Calculated properties

2H-MoSe2, Se antisite on the Mo site
functional: DD-RSH-CAM
remark: further charges may be stable
zero phonon line (hole capture at charge -1): 0.70 eV
relaxation energy (hole capture at charge -1): 0.04 eV
emission peak if radiative (hole capture at charge -1): 0.66 eV
emission width at 300 K (hole capture at charge -1): 0.11 eV

tetragonal scheelite BiVO4, O self-interstitial
functional: r²SCAN with HSE06 band edges
zero phonon line (hole capture at charge -1): 1.99 eV
relaxation energy (hole capture at charge -1): 1.94 eV